DFT (r2SCAN) run on ScAlN2 (space group R-3m) finished: density = 4.23 g/cm³, energy above competing phases = 182 meV/atom, cohesive energy = 6.02 eV/atom